First-principles data

According to HSE, tetragonal Ir2MoTa (I-4m2, No. 119) has a volume of the unit cell (8 atoms) of 121.4 Å³.
At the PBE+D3(BJ) level, trigonal PtSn2 (P-3m1, No. 164) shows a unit cell volume (3 atoms) of 67.86 Å³.
At the r²SCAN level, orthorhombic Pb2Pt3Te2 (Pmmn, No. 59) shows a cell volume (Z = 2) of 355.7 Å³ and a volume per atom of 25.41 Å³.
At the r²SCAN level, cubic perovskite BaO3Pa shows a unit cell volume (5 atoms) of 90.55 Å³.
According to PET-MAD-S 1.6 (machine-learned potential), tetragonal GaIn3S4 (I422, No. 97) has a unit cell volume of 391.2 Å³ and a number of formula units Z of 2.
At the PET-OMat-S (machine-learned potential) level, triclinic CoGaPt (P-1, No. 2) shows a cell volume (6 atoms) of 81.96 Å³.
At the r²SCAN+rVV10 level, trigonal AgKO4Sc2 (P-3m1, No. 164) shows a cell volume of 108.5 Å³ and a number of formula units Z of 1.
According to HSEsol, Cs3RbBr4 (R-3m) has a cell volume (hexagonal axes) of 896.4 Å³ and a number of formula units Z of 3.
According to r²SCAN, orthorhombic B16MoNb15 (Cmm2, No. 35) has a unit cell volume (64 atoms) of 725.8 Å³ and a volume per atom of 11.34 Å³.
According to r²SCAN, NbRh4Te (I4/mmm) has a conventional cell volume of 432.2 Å³ and a number of formula units Z of 4.
At the r²SCAN level, orthorhombic Ge2O8SiSn (Cmmm, No. 65) shows a volume of the conventional unit cell of 229.5 Å³, a number of atoms in the cell of 24 and a volume per atom of 9.564 Å³.
At the optB88-vdW level, orthorhombic Ge2Si5Sn (Pmm2, No. 25) shows a volume of the unit cell of 188.6 Å³, a number of formula units Z of 1 and a volume per atom of 23.57 Å³.
At the r²SCAN+rVV10 level, triclinic C15H12Br2N2 (P-1, No. 2) shows a cell volume (Z = 2) of 662.2 Å³.
According to r²SCAN, monoclinic Ag5CdLi6 (C2/m, No. 12) has a unit cell volume (Z = 2) of 383.0 Å³ and a volume per atom of 15.96 Å³.
At the r²SCAN+D4 level, tetragonal S2Si5 (P-4m2, No. 115) shows a unit-cell volume (7 atoms) of 146.8 Å³ and a volume per atom of 20.97 Å³.
At the HSE level, tetragonal CaO4Os (I41/a, No. 88) shows a conventional cell volume of 314.8 Å³ and a number of atoms in the cell of 24.
According to SOGGA, KNaHgF6 (P312) has a volume of the conventional unit cell (9 atoms) of 162.3 Å³.
According to r²SCAN, dhcp Pd (P63/mmc, No. 194) has a volume of the conventional unit cell of 60.02 Å³ and a number of atoms in the cell of 4.
At the LDA level, beta-OPb shows a conventional cell volume of 145.6 Å³, a number of formula units Z of 4 and a volume per atom of 18.20 Å³.
At the GGA-PBEsol level, tetragonal CoP2RuSc (I-4m2, No. 119) shows a cell volume (Z = 2) of 134.1 Å³.
At the LDA level, rhombohedral Cd3SeTe3Zn (R3m, No. 160) shows a unit cell volume (hexagonal axes, 24 atoms) of 727.7 Å³.
At the r²SCAN+rVV10 level, hexagonal Ga2SeTe (P-6m2, No. 187) shows a volume of the conventional unit cell of 218.7 Å³ and a number of atoms in the cell of 8.
According to r²SCAN, tetragonal Cu2NiRh (I-4m2, No. 119) has a conventional cell volume of 95.47 Å³, a number of atoms in the cell of 8 and a volume per atom of 11.93 Å³.
At the PET-MAD-S 1.6 (machine-learned potential) level, WIr2Al (P4/mmm) shows a cell volume V of 56.97 Å³ and a number of atoms in the cell of 4.